First-principles data

| Compound | Space group | Theory | Electron mean free path at 300 K [nm] |
|---|---|---|---|
| Pd5InAs | P4/mmm | phonons alone in PBEsol, at 300 K | 31.8 |